Computed values

Compound; Method; Remark; Result
amorphous Ge–Te–S (36 at.% Ge, 14 at.% Te and 50 at.% S); r2SCAN+rVV10; a learned potential made the glass; "vibrational specific heat (harmonic, T = 100 K) 0.237 kJ/(kg K); vibrational specific heat (harmonic, T = 150 K) 0.301 kJ/(kg K); vibrational specific heat (harmonic, T = 200 K) 0.339 kJ/(kg K); vibrational specific heat (harmonic, T = 250 K) 0.362 kJ/(kg K); vibrational specific heat (harmonic, T = 300 K) 0.376 kJ/(kg K); vibrational specific heat (harmonic, T = 400 K) 0.392 kJ/(kg K)"
amorphous SiLaOx (Si:La = 61:39); r2SCAN+rVV10; a learned potential made the glass; "vibrational specific heat (harmonic, T = 500 K) 0.584 kJ/(kg K); vibrational specific heat (harmonic, T = 600 K) 0.613 kJ/(kg K)"
amorphous Hf58La23Si14Al5 oxide; r2SCAN+rVV10; a learned potential made the glass; "vibrational specific heat (harmonic, T = 100 K) 0.137 kJ/(kg K); vibrational specific heat (harmonic, T = 150 K) 0.200 kJ/(kg K); vibrational specific heat (harmonic, T = 200 K) 0.249 kJ/(kg K); vibrational specific heat (harmonic, T = 250 K) 0.286 kJ/(kg K); vibrational specific heat (harmonic, T = 300 K) 0.313 kJ/(kg K); vibrational specific heat (harmonic, T = 400 K) 0.349 kJ/(kg K)"
amorphous Sb22Ge21As19Se38; r2SCAN+rVV10; a learned potential made the glass; "vibrational specific heat (harmonic, T = 500 K) 0.284 kJ/(kg K); vibrational specific heat (harmonic, T = 600 K) 0.286 kJ/(kg K)"